{"formula": "PdNiGe", "sg": "#31", "xc": "MACE-MPA-0 (machine-learned potential)", "cell volume [Å³]": 165.2, "number of formula units Z": 4}
{"formula": "ZnInAsS", "sg": "#160", "xc": "r2SCAN meta-GGA", "cell volume (hexagonal axes, Z = 3) [Å³]": 291.7, "volume per atom [Å³]": 24.31}
{"formula": "Zr5C4O", "sg": "#166", "xc": "r2SCAN meta-GGA", "cell volume (hexagonal axes) [Å³]": 388.5, "number of atoms in the cell": 30, "volume per atom [Å³]": 12.95}
{"formula": "GeSi2", "sg": "#8", "xc": "PET-OMAD-S (machine-learned potential)", "cell volume [Å³]": 499.6, "number of formula units Z": 8}
{"formula": "Ti4B4CN", "sg": "R-3m", "xc": "r2SCAN meta-GGA", "cell volume (hexagonal axes, 30 atoms) [Å³]": 272.1}
{"formula": "TiNb2SiGe5", "sg": "#5", "xc": "PET-OMat-S (machine-learned potential)", "cell volume (Z = 2) [Å³]": 289.5, "volume per atom [Å³]": 16.09}
{"formula": "gamma-InSe", "sg": "#160", "xc": "optB86b-vdW", "cell volume (hexagonal axes, Z = 6) [Å³]": 356.3}
{"formula": "Ba3GeO", "sg": "#221", "xc": "MACE-MPA-0 (machine-learned potential)", "cell volume [Å³]": 157.2, "number of atoms in the cell": 5, "volume per atom [Å³]": 31.43}